DFT results

Formula	Space group	Case	Method	Remark	Result	experiment
PtP2S6	C2	-	HSE06 with spin–orbit coupling	-	undoped conductivity over relaxation time (900 K) 8.8e-05 ×10¹⁸ per Ω m s	-
Ni14WTi	P4/mmm	-	DFT (r2SCAN)	-	net spin moment (with spin-orbit coupling) 4.83 μB per formula unit	-
ScZnGaAl	Pmmm	-	DFT (r2SCAN)	-	density of states within about 0.4 eV of the Fermi level 0.293 states/eV per atom	-
α-V2C(010) on top of rhombohedral MgAl2Se4(0001)	-	-	r2SCAN+rVV10	this method failed a lab check: work of separation	work of separation 0.98 J/m²	-
In8Ir2Ba	C2/m	193Ir Mössbauer spectrum	DFT (r2SCAN)	-	isomer shift against Ir metal (Ir) -0.69 mm/s	-
NiSnB2O6	R-3	at 300 kelvin	r2SCAN+U	-	cubic forces at classical thermal displacements percent of harmonic 12; four phonon percent of heat carrying phonons scattering 3; tunnelling percent of conductivity 1	-
β-mercury sulfide	-	-	DFT (r2SCAN)	-	lattice constant a 5.929 Å; density 7.415 g/cm³; mean distance to the nearest neighbour 2.567 Å; mean distance from Hg to its 4 nearest neighbours 2.567 Å	a = 5.852 Å (sphalerite, 298 K), density 7800 kg/m³ (metacinnabar)
Sn3Rh6CaSi	P-6m2	-	DFT (r2SCAN)	-	interband ε2 (3 eV) 12; interband ε2 (5 eV) 7.4	-
SnAl2O4F2	Pnma	-	DFT (r2SCAN)	-	mean on site force constant (Al) 326 N/m; mean on site force constant (Sn) 519 N/m; mean on site force constant (O) 302 N/m; mean on site force constant (F) 131 N/m	-
LaRhIn3	Pnma	-	DFT (r2SCAN)	-	plasma frequency 3.11 eV; rms Fermi velocity 4.02 ×10⁵ m/s; resistivity times mean free path 23.6 ×10⁻¹⁶ Ω m²; lowest plasma frequency 2.21 eV; highest plasma frequency 4.28 eV; resistivity times mean free path along best axis 13.0 ×10⁻¹⁶ Ω m²	-
Si5GeSn4	R3m	(10-10) in-plane biaxial strain of +0.5%	PET-MAD-S 1.6 (machine-learned potential)	-	volume 26.3 Å³/atom	-
In2Ca2SrGe	Cmcm	-	DFT (r2SCAN)	-	electrons per atom (filled shells, Ge 4p) 3.7; band centre from the Fermi level (filled shells, Ge 4p) -1.62 eV	-